crystal; symmetry; case; functional; result
BaYCuCoO5; P4mm, #99; calculated at 300 K; r2SCAN+U; "phonon frequency below which 50% of the heat is carried 68 1/cm; phonon frequency below which 90% of the heat is carried 300 1/cm"
GaAlN2; I-42d, #122; calculated at 300 K; DFT-r2SCAN; "phonon frequency below which 50% of the heat is carried 99 1/cm; phonon frequency below which 90% of the heat is carried 184 1/cm"
Ag2As2Se5; C2/m, #12; calculated at 300 K; r2SCAN+rVV10; "phonon frequency below which 50% of the heat is carried 32 1/cm; phonon frequency below which 90% of the heat is carried 132 1/cm"
CrB-type TaB; -; calculated at 600 K; DFT-r2SCAN; "phonon frequency below which 50% of the heat is carried 152 1/cm; phonon frequency below which 90% of the heat is carried 198 1/cm"
AgMg2InTe4; I-42m, #121; calculated at 300 K; r2SCAN+rVV10; "phonon frequency below which 50% of the heat is carried 23 1/cm; phonon frequency below which 90% of the heat is carried 63 1/cm"
Ba4Co6F19; C2, #5; calculated at 300 K; r2SCAN+U; "phonon frequency below which 50% of the heat is carried 44 1/cm; phonon frequency below which 90% of the heat is carried 91 1/cm"
Eu2(CN2)Cl2; C2/m, #12; calculated at 300 K; DFT-r2SCAN; "phonon frequency below which 50% of the heat is carried 43 1/cm; phonon frequency below which 90% of the heat is carried 96 1/cm"
Ru2Al3; I4/mmm; at 300 K; DFT-r2SCAN; "phonon frequency below which 50% of the heat is carried 93 1/cm; phonon frequency below which 90% of the heat is carried 198 1/cm"
NaNbO3; Pna21, #33; calculated at 300 K; DFT-r2SCAN; "phonon frequency below which 50% of the heat is carried 91 1/cm; phonon frequency below which 90% of the heat is carried 340 1/cm"
SrMgSbF; P4/nmm, #129; calculated at 300 K; DFT-r2SCAN; "phonon frequency below which 50% of the heat is carried 54 1/cm; phonon frequency below which 90% of the heat is carried 211 1/cm"
cubic Y2O3; Ia-3, #206; calculated at 600 K; DFT-r2SCAN; "phonon frequency below which 50% of the heat is carried 60 1/cm; phonon frequency below which 90% of the heat is carried 143 1/cm"
Ba4CaTe5; R-3m, #166; calculated at 300 K; r2SCAN+rVV10; "phonon frequency below which 50% of the heat is carried 48 1/cm; phonon frequency below which 90% of the heat is carried 86 1/cm"
CdI2-type PdTe2; -; calculated at 300 K; r2SCAN+rVV10; "phonon frequency below which 50% of the heat is carried 62 1/cm; phonon frequency below which 90% of the heat is carried 97 1/cm"
Sr5Si2N6; C2/c, #15; calculated at 300 K; DFT-r2SCAN; "phonon frequency below which 50% of the heat is carried 67 1/cm; phonon frequency below which 90% of the heat is carried 295 1/cm"
Sr2Ca2P2O; I4/mmm, #139; calculated at 600 K; DFT-r2SCAN; "phonon frequency below which 50% of the heat is carried 55 1/cm; phonon frequency below which 90% of the heat is carried 272 1/cm"
Sc6IrO12; R-3, #148; calculated at 600 K; DFT-r2SCAN; "phonon frequency below which 50% of the heat is carried 69 1/cm; phonon frequency below which 90% of the heat is carried 267 1/cm"
ZnBeSe2; Pmn21, #31; calculated at 300 K; DFT-r2SCAN; "phonon frequency below which 50% of the heat is carried 49 1/cm; phonon frequency below which 90% of the heat is carried 128 1/cm"
TlRaIO6; P312, #149; calculated at 300 K; DFT-r2SCAN; "phonon frequency below which 50% of the heat is carried 35 1/cm; phonon frequency below which 90% of the heat is carried 140 1/cm"
PdGeS; Pca21, #29; calculated at 600 K; DFT-r2SCAN; "phonon frequency below which 50% of the heat is carried 66 1/cm; phonon frequency below which 90% of the heat is carried 116 1/cm"
LiZnPS4; I-4; at 600 K; DFT-r2SCAN; "phonon frequency below which 50% of the heat is carried 42 1/cm; phonon frequency below which 90% of the heat is carried 73 1/cm"
La2MnTiO6; P21/c, #14; calculated at 300 K; r2SCAN+U; "phonon frequency below which 50% of the heat is carried 52 1/cm; phonon frequency below which 90% of the heat is carried 171 1/cm"
LiGa(SeO3)2; I-42d, #122; calculated at 300 K; DFT-r2SCAN; "phonon frequency below which 50% of the heat is carried 52 1/cm; phonon frequency below which 90% of the heat is carried 106 1/cm"
NZP-type KZr2(PO4)3; -; calculated at 300 K; DFT-r2SCAN; phonon frequency below which 50% of the heat is carried 100 1/cm
CaCl2-type CaBr2; Pnnm; at 300 K; r2SCAN+rVV10; "phonon frequency below which 50% of the heat is carried 48 1/cm; phonon frequency below which 90% of the heat is carried 132 1/cm"